Calculated properties

r2SCAN+rVV10 run on Hg5Re2O10 (space group P21/c) finished: unit-cell volume = 581.4 Å³, number of atoms in the cell = 34, volume per atom = 17.10 Å³
r2SCAN meta-GGA run on YPt9Al2 (space group P4/mmm) finished: unit-cell volume = 186.6 Å³, number of atoms in the cell = 12
revTPSS run on 1T-chromium ditelluride (space group P-3m1, No. 164) finished: unit-cell volume (3 atoms) = 75.48 Å³, volume per atom = 25.16 Å³
PW91 run on CsCl-type ruthenium monosilicide finished: unit-cell volume (2 atoms) = 25.51 Å³
r2SCAN meta-GGA run on potassium sodium niobium selenide K₂NaNbSe₄ (space group I-42m, No. 121) finished: unit-cell volume (16 atoms) = 480.3 Å³
r2SCAN+rVV10 run on MgZn5CdO7 (space group Cm) finished: unit-cell volume (Z = 2) = 342.2 Å³, volume per atom = 12.22 Å³
MACE-MPA-0 (machine-learned potential) run on scandium manganese tin carbide ScMn₅Sn₂C₂ (space group I4/mmm, No. 139) finished: unit-cell volume (Z = 2) = 266.5 Å³, volume per atom = 13.32 Å³
DFT (PBEsol) run on AlAsInP (space group P3m1, No. 156) finished: unit-cell volume = 96.23 Å³, number of formula units Z = 1
PET-OMat-S (machine-learned potential) run on Sc-Mn-Ni-Au compound Sc₂MnNiAu₈ (space group I4/mmm, No. 139) finished: unit-cell volume = 421.4 Å³, number of formula units Z = 2
DFT (PBE) run on calcium orthostannate (space group Pbam, No. 55) finished: unit-cell volume (Z = 2) = 188.0 Å³
MACE-MPA-0 (machine-learned potential) run on hexagonal close-packed tin finished: unit-cell volume = 54.94 Å³, number of atoms in the cell = 2, volume per atom = 27.47 Å³
r2SCAN meta-GGA run on Al₂PSb (space group I-42d, No. 122) finished: unit-cell volume = 393.0 Å³, number of atoms in the cell = 16
DFT (PBEsol) run on Ge₂P₆SiZn₃ (space group C2, No. 5) finished: unit-cell volume = 463.8 Å³, number of formula units Z = 2
r2SCAN meta-GGA run on Ba2SiTe4 (space group P21/m) finished: unit-cell volume = 535.3 Å³, number of formula units Z = 2
SevenNet-l3i5 (machine-learned potential) run on Mg-Co-Ga compound Mg₂Co₃Ga (space group R-3m, No. 166) finished: unit-cell volume (hexagonal axes) = 252.5 Å³, number of atoms in the cell = 18
r2SCAN meta-GGA run on GaNbO4 (space group C2/m) finished: unit-cell volume = 298.6 Å³, number of formula units Z = 4
r2SCAN meta-GGA run on strontium rhodium tin arsenide Sr₂Rh₄Sn₃As (space group P-4m2, No. 115) finished: unit-cell volume (10 atoms) = 214.5 Å³
DFT (PBEsol) run on cesium sodium chloride CsNaCl₂ (space group P4/mmm, No. 123) finished: unit-cell volume (4 atoms) = 137.0 Å³
HSE06 hybrid DFT run on K2TeCl4Br2 (space group I4/mmm) finished: unit-cell volume (18 atoms) = 581.3 Å³
r2SCAN meta-GGA run on As₃Fe₄Si (space group P6₃/mmc, No. 194) finished: unit-cell volume = 231.0 Å³, number of formula units Z = 2
PET-MAD-S 1.6 (machine-learned potential) run on cesium zinc thallium hydride CsZnTlH₄ (space group I4mm, No. 107) finished: unit-cell volume (Z = 2) = 233.7 Å³, volume per atom = 16.69 Å³
optPBE-vdW run on AsIn₄PSb₂ (space group Amm2, No. 38) finished: unit-cell volume = 520.5 Å³, number of formula units Z = 2
r2SCAN meta-GGA run on BaMn2(PO4)2 (space group P1) finished: unit-cell volume (13 atoms) = 197.2 Å³
r2SCAN meta-GGA run on TaPt2 (space group Cmcm) finished: unit-cell volume = 193.4 Å³, number of formula units Z = 4
SevenNet-l3i5 (machine-learned potential) run on La4Ni3O10 (space group I4/mmm) finished: unit-cell volume (Z = 2) = 421.0 Å³
PET-MAD-S 1.6 (machine-learned potential) run on As₂HfP₂Ti₃ (space group P3m1, No. 156) finished: unit-cell volume = 134.7 Å³, number of formula units Z = 1
r2SCAN+rVV10 run on sodium tetrachlorogallate (space group I-4, No. 82) finished: unit-cell volume (12 atoms) = 334.7 Å³
r2SCAN meta-GGA run on lutetium manganese germanide LuMn₂Ge₂ (space group Fmmm, No. 69) (remark: doubtful) finished: unit-cell volume (Z = 4) = 350.7 Å³, volume per atom = 17.54 Å³
DFT (PBE) run on tantalum niobium boride TaNb₂B₂ (space group P4/mbm, No. 127) finished: unit-cell volume = 127.5 Å³, number of formula units Z = 2
PET-OMat-S (machine-learned potential) run on Sn2PbSi3C4Ge2 (space group P1) finished: unit-cell volume = 206.6 Å³, number of atoms in the cell = 12
DFT (PBEsol) run on titanium molybdenum carbide TiMoC₂ (space group R-3m, No. 166) finished: unit-cell volume (hexagonal axes) = 119.5 Å³, number of formula units Z = 3
GFN1-xTB (tight binding) run on BAs (space group Fm-3m) finished: unit-cell volume (Z = 4) = 91.95 Å³